DFT results

Compound	Space group	Method	Result
Li4Sr3Ge2N6	#12	DFT-HSE06	cell volume V 391.5 Å³; number of atoms in the cell 30; volume per atom 13.05 Å³
SrPdP	#109	SG4	cell volume V (12 atoms) 252.3 Å³; volume per atom 21.03 Å³
Ti3WNi2	#123	MACE-MPA-0 (machine-learned potential)	cell volume V 86.46 Å³; number of formula units Z 1; volume per atom 14.41 Å³
SrPt12B6	#166	DFT-r2SCAN	cell volume V (hexagonal axes, Z = 3) 844.2 Å³